Computed values

With r²SCAN+rVV10, we obtain for (HF)3(NF3) in R3 a unit cell volume (hexagonal axes, Z = 3) of 334.5 Å³.

Calculations on Hf2Ti2NbC4N in No. 44 with DFT-r2SCAN yield a unit cell volume (20 atoms) of 224.3 Å³ and a volume per atom of 11.22 Å³.

Calculations on Ca2RhAg3 in R-3m with DFT-r2SCAN yield a volume of the conventional unit cell (hexagonal axes) of 367.7 Å³ and a number of formula units Z of 3.

Calculations on MoN2 in No. 187 with r²SCAN+rVV10 yield a volume of the conventional unit cell of 28.20 Å³ and a number of atoms in the cell of 3.

With OFR2, we obtain for Hf3PbO in Cmcm a conventional cell volume of 355.1 Å³ and a number of formula units Z of 4.

With DFT-r2SCAN, we obtain for cubic SrSnO3 in No. 221 a unit-cell volume of 66.90 Å³, a number of formula units Z of 1 and a volume per atom of 13.38 Å³.

Calculations on CdCl2-type NiI2 in R-3m with HSE06+D3 yield a unit cell volume (hexagonal axes) of 253.5 Å³, a number of atoms in the cell of 9 and a volume per atom of 28.17 Å³.

With DFT-PBE, we obtain for SiC in Cm a cell volume V of 127.6 Å³ and a number of atoms in the cell of 12.

Calculations on MgZnO2 in Pmn21 with rigid-ion Morse (force field) yield a volume of the unit cell (8 atoms) of 98.98 Å³.

Calculations on Ba2MnCrP4O14 in No. 1 with SevenNet-0 (machine-learned potential) yield a unit cell volume of 305.5 Å³ and a number of atoms in the cell of 22.

Calculations on Si in Pm-3m with DFT-PBE yield a unit-cell volume (1 atom) of 16.30 Å³.

Calculations on Cu5MoO4 in No. 2 with DFT-r2SCAN yield a unit-cell volume (Z = 2) of 231.2 Å³ and a volume per atom of 11.56 Å³.

Calculations on Mn2CoNi in No. 44 with DFT-r2SCAN yield a unit-cell volume (Z = 2) of 96.96 Å³.

Calculations on B8N7P in No. 8 with GFN1-xTB (tight binding) yield a volume of the conventional unit cell (32 atoms) of 211.0 Å³ and a volume per atom of 6.594 Å³.

Calculations on L12 NbRu3 with DFT-PBEsol yield a unit-cell volume (Z = 1) of 57.09 Å³ and a volume per atom of 14.27 Å³.

Calculations on Ag2HgSnS2Se2 in No. 42 with DFT-r2SCAN yield a cell volume V (Z = 4) of 844.6 Å³.

Calculations on Fe4Mo2O13 in R-3 with DFT-r2SCAN yield a unit cell volume (hexagonal axes) of 739.9 Å³ and a number of atoms in the cell of 57.

Calculations on ordered IrIn0.5Ga0.5 in No. 123 with MACE-MPA-0 (machine-learned potential) yield a conventional cell volume of 62.54 Å³, a number of atoms in the cell of 4 and a volume per atom of 15.64 Å³.

With DFT-HSE06, we obtain for Sr2Ca6SiGe3 in No. 6 a volume of the conventional unit cell (12 atoms) of 354.2 Å³.

Calculations on WIrO4 in No. 65 with CHGNet 0.3.0 (machine-learned potential) (remark: doubtful: it relaxed to a cell whose proportions differ from the given one's by over 8%) yield a cell volume (Z = 2) of 138.7 Å³.

Calculations on Pt3Al5Ge in No. 156 with DFT-r2SCAN yield a volume of the conventional unit cell (9 atoms) of 154.3 Å³ and a volume per atom of 17.15 Å³.

Calculations on BaBiI in No. 129 with r²SCAN+rVV10 yield a unit-cell volume of 232.5 Å³ and a number of formula units Z of 2.

With non-SCC DFTB (tight binding), we obtain for β-cristobalite SiO2 in No. 122 a unit cell volume (Z = 4) of 169.0 Å³.

Calculations on ordered Sn0.5Ge0.5 in No. 194 with DFT (LDA) yield a cell volume (4 atoms) of 91.19 Å³ and a volume per atom of 22.80 Å³.